Simulation summary

tetragonal lanthanum manganese titanium germanide LaMnTiGe2 in I-4m2
functional: LDA
remark: other calculations of this phase find no net moment
magnetic moment per formula unit: 1.33 μB

stannite-type InZn2CuSe4
functional: r2SCAN+rVV10
magnetic moment per formula unit: 0.00 μB

Mn5VN4 in Cmmm
functional: r2SCAN
magnetic moment per formula unit: 1.73 μB

PdW2N3 in P-6m2
functional: r2SCAN
magnetic moment per formula unit: 0.00 μB

cubic Ti4ON3 in Pm-3m
functional: r2SCAN
magnetic moment per formula unit: 0.00 μB

cubic Sc-Ru-Al compound Sc4Ru3Al in Im-3m
functional: r2SCAN
magnetic moment per formula unit: 0.00 μB

rhombohedral Sc3Ag3YNaS8 in R-3m
functional: r2SCAN
magnetic moment per formula unit: 0.00 μB

CoPt2 in I4/mmm
functional: r2SCAN+rVV10
magnetic moment per formula unit: 2.74 μB

orthorhombic barium thorium sulfide Ba2ThS4 in Pbam
functional: r2SCAN+rVV10
magnetic moment per formula unit: 0.00 μB

CrPt in Pmma
functional: r2SCAN
magnetic moment per formula unit: 0.00 μB

tetragonal Rh-Ni-Sn compound Rh4Ni3Sn in I4/mmm
functional: PBEsol
remark: doubtful; another spin order may be lower
magnetic moment per formula unit: 1.45 μB

NaNb3B8 in P6/mmm
functional: r2SCAN
magnetic moment per formula unit: 0.00 μB

LiFeO2 in Cmcm
functional: r2SCAN
remark: another spin order may be lower
magnetic moment per formula unit: 5.0 μB

Y2O3 in R-3c
functional: r2SCAN
magnetic moment per formula unit: 0.00 μB

rhombohedral bismuth copper sulfide Bi2Cu7S7 in R3m
functional: r2SCAN
magnetic moment per formula unit: 0.00 μB

orthorhombic titanium rhenium boride TiRe2B in Cmcm
functional: r2SCAN
magnetic moment per formula unit: 0.00 μB